First-principles data

Crystal	Symmetry	Functional	Result
TcSc2Li	Fm-3m, No. 225	r2SCAN	unit cell volume 283.5 Å³; number of formula units Z 4
InRhBa	C2/m, No. 12	r2SCAN	volume of the unit cell (12 atoms) 341.8 Å³; volume per atom 28.48 Å³
AlTa2C MAX phase	P6_3/mmc, No. 194	r2SCAN	unit cell volume (Z = 2) 114.1 Å³
AlFe8	I4/mmm, No. 139	OFR2	cell volume 202.1 Å³; number of formula units Z 2; volume per atom 11.23 Å³
GeNiSi	F-43m	PBE	unit cell volume (Z = 4) 178.3 Å³
Pb4Te3S	Pm-3m, No. 221	LDA	volume of the conventional unit cell 245.0 Å³; number of formula units Z 1; volume per atom 30.63 Å³
CrSi	F-43m	AM05	conventional cell volume 156.5 Å³; number of atoms in the cell 8
CuPt-ordered GaInSb2	-	PBE	cell volume V (hexagonal axes, 12 atoms) 399.3 Å³; volume per atom 33.27 Å³
IrCoGeSi	Pmn2_1, No. 31	MACE-MPA-0 (machine-learned potential)	unit cell volume (Z = 2) 112.0 Å³; volume per atom 14.00 Å³
GaIBr4Cl4	P1	rev-vdW-DF2	cell volume V 326.2 Å³; number of atoms in the cell 10; volume per atom 32.62 Å³
Al5Co2Hf	I4/mmm, No. 139	PBEsol	conventional cell volume (Z = 2) 225.2 Å³
trogtalite (cobalt diselenide)	-	r2SCAN	unit-cell volume (Z = 4) 203.9 Å³
Ca6Au2Ga	Fmmm	r2SCAN	unit-cell volume 1074 Å³; number of atoms in the cell 36
Bi4SnAl2Zn	I-42m, No. 121	r2SCAN+SOC	unit cell volume 539.4 Å³; number of formula units Z 2
RuNbTa3	C2/m, No. 12	r2SCAN	conventional cell volume (20 atoms) 340.8 Å³
Ga4PBi2Sb	I-42m, No. 121	PBE+D3	cell volume V 453.4 Å³; number of formula units Z 2